Calculated properties

compound	symmetry	theory	c_v at 298 K [J/(g K)]
rock-salt RbCl	Fm-3m	r²SCAN+rVV10	0.404